At the DFT (r2SCAN) level, BiGaCr₂S₆ [P2₁/m, no. 11] shows a volume of the unit cell (20 atoms) of 412.0 Å³.
According to DFT (r2SCAN), YRuVO₆ [P1̄, no. 2] has a volume of the unit cell (72 atoms) of 821.5 Å³ and a volume per atom of 11.41 Å³.